Calculated properties

Mg2Ag3 (space group C2/m) / DFT (r2SCAN) / cell volume V: 178.1 Å³ / number of atoms in the cell: 10
HfWN2 (space group P3m1) / DFT-PBEsol / cell volume V (4 atoms): 51.61 Å³